Calculated properties

We ran DFT (r2SCAN) on olivine-type LiScGeO₄ and found that its 1D u_rms(Li) at 0 K is 0.103 Å, its 1D u_rms(Sc) at 0 K is 0.041 Å, its 1D u_rms(Ge) at 0 K is 0.036 Å and its 1D u_rms(O) at 0 K is 0.057 Å.
When Ba4 In1 O8 Ta1 in Cmmm, orthorhombic is calculated with DFT (r2SCAN), the number of 5p electrons per barium atom in filled states is 5.9, the mean energy of the filled barium 5p states measured from the valence band edge is -10.72 eV, the number of 5s electrons per indium atom in filled states is 0.6, the mean energy of the filled indium 5s states measured from the valence band edge is -4.97 eV, the number of 5p electrons per indium atom in filled states is 0.7 and the mean energy of the filled indium 5p states measured from the valence band edge is -3.07 eV.